{"formula": "AgIn5O8", "sg": "F-43m", "xc": "HSE06", "calculated direct band gap [eV]": 0.30, "calculated band gap with SOC [eV]": 0.19, "calculated Eg^dir (with SOC) [eV]": 0.19}